First-principles data

1. TiTa₃ (space group #71): r2SCAN v_F (rms) 3.49 10⁵ m/s, Drude plasma frequency for E ∥ a 5.95 eV, intraband plasma frequency for b-axis polarisation 4.49 eV, c-axis plasma frequency 4.92 eV